DFT results

Crystal & Space group & System & Functional & E_vac − EF [eV] \\
\hline
eta-CCo2Mo4(110) surface & - & 2 Mo termination above MoC & DFT-r2SCAN & 4.18 \\
AuSn4 & - & (010)-oriented slab, about 12 Å thick, with Sb for the outermost Sn & DFT-PBEsol & 4.44 \\
full-Heusler Fe2GeTi(110) surface & Fm-3m & no spin & DFT-r2SCAN & 4.40 \\
AuIn8(100) surface & I4/mmm & 4.9 Å film & HISS & 4.31 \\